Simulation summary

[r²SCAN+U] Ni3(BO3)2 [Pnnm], (010) surface, ending in O over half a plane of B, 2 O and 3 Ni, from the bulk band edges: surface ionization energy = 8.25 eV
[r²SCAN+U] SrNiCmO₄ [I4mm]: net moment = 8 μB per formula unit, magnetisation = 1.06 T, spin polarisation at Fermi level = 100 %
[r²SCAN+rVV10] ZnSnSbP [I212121]: energy above hull = 56 meV/atom, cohesive energy = 2.99 eV/atom, density = 5.29 g/cm³, formation energy with spin-orbit coupling = -0.117 eV/atom
[r²SCAN with HSE06 band edges] B-type Sc₂O₃, N atom occupying an O lattice site (NO), at (0, 0, 0), Wyckoff 2a (remark: further charges may be stable): zero phonon line (electron capture at charge 0) = 3.58 eV
[r2SCAN] Cr3Mn [P4/mmm]: states at the Fermi level = 0.47 per eV per atom
[r²SCAN+D3(BJ)-ATM] ZrNbSn [I4/mmm], (100) surface, 8.0 Å film: work function = 4.16 eV
[r2SCAN] wurtzite MgS: static permittivity = 6.3 [measured: MgS (rock salt, Fm-3m): static permittivity = 11]
[r²SCAN + spin-orbit coupling] BiLiO₂ [Ibam], p-type transport: highest power factor over relaxation time (300 K) = 13 ×10¹⁰ W/(m K² s), highest power factor over relaxation time (600 K) = 20 ×10¹⁰ W/(m K² s), highest power factor over relaxation time (900 K) = 23 ×10¹⁰ W/(m K² s)
[HSE06 + spin-orbit coupling] SrCl2·2H2O [C2/c], holes: Seebeck coefficient at 600 K (doping 1e+18 per cm³) = 730 μV/K, Seebeck coefficient at 600 K (doping 1e+19 per cm³) = 532 μV/K, Seebeck coefficient at 600 K (doping 1e+20 per cm³) = 335 μV/K, Seebeck coefficient at 600 K (doping 1e+21 per cm³) = 146 μV/K
[HSE06] Sm₂O₂Se [P-3m1], p-type transport: Seebeck coefficient at 300 K (doping 1e+18 per cm³) = 571 μV/K, Seebeck coefficient at 300 K (doping 1e+19 per cm³) = 373 μV/K, Seebeck coefficient at 300 K (doping 1e+20 per cm³) = 186 μV/K, Seebeck coefficient at 300 K (doping 1e+21 per cm³) = 48 μV/K
[r2SCAN] AuAgSr₄ [P4/mmm]: states at Fermi level with spin-orbit coupling = 0.81 per eV per atom
[r2SCAN] Cs2SrPb(CO3)TeF2 [P-6m2]: net moment = 0.00 μB per atom